First-principles data

CoNpB4 (space group I4/mmm) by r2SCAN -> net moment per formula unit 0.00 μB